We ran HSE06 on LiCu3ZnSi2S7 (space group Cc) and found that its volume is 18 Å³ per atom. We ran r²SCAN and r²SCAN+rVV10 on GeNF (space group Cmc2_1) and found that its static permittivity is 7. We ran r²SCAN on KNaBeH4 (space group P6_3) and found that its electron density of states mass is 3.1 m_e, its effective density of conduction states at 300 K is 1.3e+20 per cm³, its distance to the next conduction band is 0.35 eV, its hole mass is 3.0 m_e, its hole density of states mass is 4.3 m_e and its effective density of valence states at 300 K is 2.2e+20 per cm³. We ran r²SCAN on Hf3Zr3TiN8 (space group R-3m) and found that its plasma frequency is 5.40 eV, its rms Fermi velocity is 7.55 ×10⁵ m/s and its resistivity times mean free path is 13.7 ×10⁻¹⁶ Ω m².